Calculated properties

According to Boltzmann equation in r2SCAN, with Gd's mass set to 78, Gd4AsSe3 (space group I4/mmm) (temperature: 300, mass of: Gd, mass: 78.0) has a mean phonon Γ/ω at 300 K (r2SCAN BTE, atomic mass of one species altered) of 0.49 %, a relative coherence contribution to the lattice thermal conductivity at 300 K (BTE, r2SCAN, one element's mass changed) of 0.99 %, a relative weight of four-phonon processes in the scattering of heat-conducting phonons at 300 K after changing the mass of one atomic species (r2SCAN Boltzmann transport) of 17.0 % and a mean free path above which phonons carry half of the heat at 300 K (Boltzmann transport equation, r²SCAN, altered mass for one element) of 51.0 nm.